We ran r2SCAN on PbSnSi3Ge5 in P1, No. 1 and found that its unit cell volume is 243.2 Å³ and its number of atoms in the cell is 10.
When monoclinic YK3F6 is calculated with revPBE, the cell volume is 416.2 Å³ and the number of formula units Z is 2.
When Nb6ON5 in I4/mmm, No. 139 is calculated with MACE-MPA-0 (machine-learned potential), the unit-cell volume (Z = 2) is 314.2 Å³.
We ran r2SCAN on GeBi2Te4 in I-4m2 and found that its conventional cell volume is 470.5 Å³ and its number of atoms in the cell is 14.
When Pd2MgSr in R-3m, No. 166 is calculated with r2SCAN+SOC, the unit cell volume (hexagonal axes) is 278.6 Å³, the number of atoms in the cell is 12 and the volume per atom is 23.22 Å³.
We ran r2SCAN+rVV10 on SnSe3 in P2_1/m, No. 11 and found that its volume of the unit cell (Z = 2) is 220.7 Å³.
When InAuPd2 in Fm-3m, No. 225 is calculated with PBEsol, the unit cell volume is 261.2 Å³ and the number of atoms in the cell is 16.
When RhV in Cmmm, No. 65 is calculated with PBE, the unit cell volume (Z = 4) is 109.2 Å³.
We ran MACE-MPA-0 (machine-learned potential) on NbMnO4 in Cmmm, No. 65 (remark: not the ground state) and found that its cell volume (Z = 2) is 142.8 Å³ and its volume per atom is 11.90 Å³.
When FeSrGe in P2_1/m, No. 11 is calculated with r2SCAN, the volume of the unit cell (6 atoms) is 150.6 Å³.
When Co2PtGe4 in R-3m, No. 166 is calculated with r2SCAN, the cell volume (hexagonal axes) is 312.6 Å³ and the number of atoms in the cell is 21.
We ran r2SCAN+rVV10 on AuLa in Pm-3m, No. 221 and found that its unit cell volume is 52.83 Å³ and its number of atoms in the cell is 2.
When InAlBr6 in C2, No. 5 is calculated with HSE06+D3, the unit cell volume is 488.6 Å³ and the number of formula units Z is 2.
When Sc2Y7P in R-3m, No. 166 is calculated with r2SCAN, the volume of the unit cell (hexagonal axes) is 912.0 Å³, the number of formula units Z is 3 and the volume per atom is 30.40 Å³.
When Hg3MgSe3Te in Amm2, No. 38 is calculated with r2SCAN-L, the cell volume (16 atoms) is 491.8 Å³.
We ran PBEsol on CrVB4 in Pmmm, No. 47 and found that its cell volume is 45.31 Å³ and its number of formula units Z is 1.
We ran r2SCAN on orthorhombic Cr2B and found that its unit cell volume (48 atoms) is 443.2 Å³ and its volume per atom is 9.234 Å³.
When BeMgSiO4 in Pnma, No. 62 is calculated with r2SCAN, the unit cell volume is 276.1 Å³ and the number of formula units Z is 4.
We ran HSE06 on GaMnO3 in Ibca, No. 73 and found that its unit cell volume (Z = 16) is 813.6 Å³.
We ran HSE06 on SnHfO4 in P2/c, No. 13 and found that its conventional cell volume (12 atoms) is 144.7 Å³.
We ran r2SCAN on CuMgOF2 in P2/m and found that its unit cell volume (Z = 8) is 426.0 Å³.
When Pd4Fe in R-3m, No. 166 is calculated with EAM (force field), the unit cell volume (hexagonal axes) is 212.6 Å³ and the number of formula units Z is 3.
We ran r2SCAN+D3(BJ) on Al5InP6 in C222, No. 21 and found that its cell volume V (Z = 2) is 503.6 Å³ and its volume per atom is 20.98 Å³.
When RhTe6Cl3 in R-3c, No. 167 is calculated with r2SCAN+rVV10, the unit cell volume (hexagonal axes, Z = 6) is 1741 Å³.
We ran r2SCAN+rVV10 on Pa3NaO8 in Pm-3m, No. 221 and found that its unit cell volume (Z = 1) is 151.8 Å³ and its volume per atom is 12.65 Å³.
When C9H7P3 in P-1, No. 2 is calculated with HSE06+D3, the cell volume is 532.5 Å³ and the number of formula units Z is 2.
We ran r2SCAN+rVV10 on BiCd2I in I-42d, No. 122 and found that its unit-cell volume (Z = 4) is 620.5 Å³ and its volume per atom is 38.78 Å³.
When YO2 in P-1, No. 2 is calculated with HSEsol, the cell volume (9 atoms) is 117.4 Å³.
When AlTa in Pm-3m, No. 221 is calculated with r2SCAN, the unit cell volume (2 atoms) is 33.13 Å³.
When ZrVO4 in Pc is calculated with MACE-MPA-0 (machine-learned potential), the cell volume V (12 atoms) is 135.1 Å³.
We ran r2SCAN on MoK2O3S in C2/m, No. 12 and found that its cell volume V (28 atoms) is 571.8 Å³ and its volume per atom is 20.42 Å³.
We ran LDA on Ag2RuZr in I4/mmm, No. 139 and found that its unit-cell volume is 128.4 Å³ and its number of formula units Z is 2.